Calculated properties

CsNa2P (cesium sodium phosphide) (space group P-6m2, no. 187)
functional: LAK
cell volume V (Z = 2): 274.4 Å³

Be2Al intermetallic (space group Fd-3m, no. 227)
functional: r2SCAN meta-GGA
cell volume V: 247.7 Å³
number of atoms in the cell: 24

CuBeSi3 (copper beryllium silicide) (space group P3m1, no. 156)
functional: r2SCAN meta-GGA
cell volume V: 951.0 Å³
number of formula units Z: 12

Ga3AlP4 (gallium aluminum phosphide) (space group Pmm2, no. 25)
functional: PBE+D3(BJ)
cell volume V: 164.5 Å³
number of atoms in the cell: 8

Ni5Pb (space group Cmmm)
functional: r2SCAN meta-GGA
cell volume V: 149.3 Å³
number of formula units Z: 2

PdAlO2 (space group R-3m)
functional: r2SCAN meta-GGA
cell volume V (hexagonal axes, Z = 3): 124.3 Å³

Y2Sn(CN2)4 (space group P21/m)
functional: r2SCAN meta-GGA
cell volume V (Z = 2): 407.7 Å³
volume per atom: 13.59 Å³

AlC3Ge2NSi (space group Pm, no. 6)
functional: PET-MAD-S 1.6+D3(BJ) (machine-learned potential)
cell volume V: 89.06 Å³
number of atoms in the cell: 8

AgCuIn2 intermetallic (space group Amm2, no. 38)
functional: PET-OMat-S (machine-learned potential)
cell volume V (8 atoms): 160.4 Å³

Rb2LiVSe4 (rubidium lithium vanadium selenide) (space group Fddd, no. 70)
functional: r2SCAN+rVV10
cell volume V (Z = 8): 1927 Å³
volume per atom: 30.11 Å³

SnGeF8 (space group C2/m)
functional: MACE-MPA-0+D3(BJ) (machine-learned potential)
cell volume V: 276.5 Å³
number of formula units Z: 2

Na3Fe3GeO8 (space group P2/m)
functional: SevenNet-l3i5 (machine-learned potential)
cell volume V: 174.2 Å³
number of formula units Z: 1

BN (space group P-6m2, no. 187)
functional: optB88-vdW
cell volume V: 12.17 Å³
number of formula units Z: 1

KSnAs (space group P63mc)
functional: r2SCAN+rVV10
cell volume V: 186.0 Å³
number of atoms in the cell: 6
volume per atom: 31.00 Å³

K3Sc3Se5Te (space group Cm, no. 8)
functional: HSE06 hybrid DFT
cell volume V (Z = 2): 653.5 Å³
volume per atom: 27.23 Å³

AsBiCa2K2 (space group P4mm, no. 99)
functional: DFT (PBE)
cell volume V (Z = 1): 226.7 Å³

Ba4Cd (space group I4/m)
functional: DFT (PBEsol)
cell volume V: 487.5 Å³
number of formula units Z: 2
volume per atom: 48.75 Å³

Ti2PtAl3 intermetallic (space group R-3m, no. 166)
functional: PET-OMat-S (machine-learned potential)
cell volume V (hexagonal axes, 18 atoms): 286.0 Å³
volume per atom: 15.89 Å³

YMg2Ag4Zn intermetallic (space group R-3m, no. 166)
functional: r2SCAN meta-GGA
cell volume V (hexagonal axes): 463.7 Å³
number of atoms in the cell: 24

Ti2InB (titanium indium boride) (space group P63/mmc, no. 194)
functional: MACE-MPA-0 (machine-learned potential)
cell volume V (Z = 2): 127.7 Å³

CaB2F8 (space group C2/m)
functional: DFT-LDA
cell volume V (22 atoms): 230.9 Å³

Ti2NbAl3 intermetallic (space group P-3m1, no. 164)
functional: mBEEF
cell volume V (Z = 1): 97.02 Å³

In2Ta3S6 (space group P-62m)
functional: r2SCAN+rVV10
cell volume V (11 atoms): 227.3 Å³

Hf2InN (hafnium indium nitride) (space group R3m, no. 160)
functional: r2SCAN meta-GGA
cell volume V (hexagonal axes, Z = 3): 201.2 Å³

GaN (gallium nitride) (space group P63/mmc, no. 194)
functional: PBE+rVV10L
cell volume V (Z = 2): 63.85 Å³
volume per atom: 15.96 Å³

Ba2ReH7 (barium rhenium hydride) (space group Cm, no. 8)
functional: DFT (PBEsol)
cell volume V: 278.3 Å³
number of atoms in the cell: 20
volume per atom: 13.91 Å³

OSeW (space group Pbca, no. 61)
functional: r2SCAN+rVV10
cell volume V (24 atoms): 384.5 Å³
volume per atom: 16.02 Å³

InBi intermetallic (space group P4/nmm, no. 129)
functional: PBE+D3(BJ)
cell volume V: 117.7 Å³
number of formula units Z: 2
volume per atom: 29.43 Å³

Mo2Se2SnTe4 (space group P3m1, no. 156)
functional: r2SCAN+rVV10
cell volume V (Z = 1): 239.4 Å³

Cd12SSe9Te2 (space group Cm, no. 8)
functional: DFT (PBEsol)
cell volume V: 1408 Å³
number of atoms in the cell: 48

MgZnV2O6 (magnesium zinc vanadium oxide) (space group Amm2, no. 38)
functional: r2SCAN meta-GGA
cell volume V: 278.6 Å³
number of atoms in the cell: 20

Hg4S2SeTe (space group Pm, no. 6)
functional: r2SCAN+D3(BJ)-ATM
cell volume V: 230.5 Å³
number of formula units Z: 1